Simulation summary

crystal; symmetry; theory; result
orthorhombic ZnV2O6; Amm2; MACE-MPA-0 (machine-learned potential); softest optical mode frequency at q = 0 (negative if unstable) 70.43 1/cm
Cs2PdAt6; Fm-3m; r2SCAN+rVV10; "unscreened Drude plasma energy 1.49 eV; first (lowest) plasmon energy 1.98 eV; extent of the optically clear region above the plasmon energy 0.00 eV; localized surface plasmon resonance quality factor −ε_1/ε_2 at 633 nm 0.10; percentage of solar radiation absorbed by an opaque slab 68 %; visible light transmittance of a 10 nm film 86 %"